Calculated properties

Within r2SCAN+rVV10, a film of epitaxial CaF$_2$ on Si(111) (remark: an idealized interface; not checked against measurements) is found to have an inverse interface capacitance with relaxed ions of 5.8 m²/F and an added equivalent oxide thickness with relaxed ions of 2.0 Å.